Calculated properties

In₅P₂As₃ (I4̄m2) / vdW-DF2 / volume of the unit cell 616.1 Å³ / number of formula units Z 2